DFT results

At the r²SCAN level, ZnIrHf (space group Pnma) shows an rms Fermi velocity of 5.21 10⁵ m/s, a ħω_p,a of 3.35 eV, a plasma frequency along the b axis of 5.01 eV and a ħω_p,c of 2.28 eV. At the r²SCAN level, Sn3AgCa3 (space group C2/m) shows an rms Fermi velocity of 5.25 10⁵ m/s, a ħω_p,a of 2.28 eV, a plasma frequency along the b axis of 3.42 eV and a ħω_p,c of 1.50 eV. According to r²SCAN, SbTe4 (space group C2/m) has an rms Fermi velocity of 7.84 10⁵ m/s, a ħω_p,a of 5.20 eV, a plasma frequency along the b axis of 4.60 eV and a ħω_p,c of 4.12 eV. At the r²SCAN level, MoGa2S2 (space group P6_3/mmc) shows an rms Fermi velocity of 8.28 10⁵ m/s, a ħω_p,a of 6.26 eV, a plasma frequency along the b axis of 6.26 eV, a ħω_p,c of 4.12 eV and a r2SCAN Drude plasma frequency averaged in the layer plane of 6.26 eV. According to r²SCAN, C54-titanium disilicide has an rms Fermi velocity of 6.53 10⁵ m/s, a ħω_p,a of 5.46 eV, a plasma frequency along the b axis of 5.41 eV and a ħω_p,c of 5.12 eV.